DFT results

Q: What does r²SCAN+rVV10 give for Pt2Se3 in R-3m?
A: The Pt phonon band center is 135 cm-1 and the Se phonon band center is 175 cm-1.

Q: What does r²SCAN+rVV10 give for Ca2Sb in I4/mmm?
A: The Ca phonon band center is 152 cm-1 and the Sb phonon band center is 94 cm-1.